Simulation summary

Hg2ZnTe2S in Cm was studied in DFT-PBE, where its conventional cell volume equals 368.6 Å³ and its number of formula units Z equals 2.
Y3ZnAl3Si2 in P-62m was studied in DFT-PBEsol, where its unit-cell volume equals 171.8 Å³, its number of atoms in the cell equals 9 and its volume per atom equals 19.09 Å³.
Au2AsPO8 in P-4 was studied in vdW-DF3-opt2, where its volume of the conventional unit cell equals 157.9 Å³, its number of atoms in the cell equals 12 and its volume per atom equals 13.16 Å³.
Zr3Ti2Sn3 in P63/mcm was studied in DFT (r2SCAN), where its unit cell volume (16 atoms) equals 335.4 Å³.
MoSe2 (molybdenum diselenide) in P21/m was studied in DFT (LDA), where its unit cell volume equals 239.4 Å³, its number of formula units Z equals 4 and its volume per atom equals 19.95 Å³.
Within hybrid DFT (HSE06), Si3C in C2/m is found to have a unit cell volume (Z = 4) of 237.8 Å³.
V2MoIr in Fm-3m was studied in DFT-PBEsol, where its unit cell volume (16 atoms) equals 218.4 Å³.
Within DFT (r2SCAN), PbLaBi3Nb2O11Te in C2/m is found to have a cell volume (Z = 4) of 1213 Å³.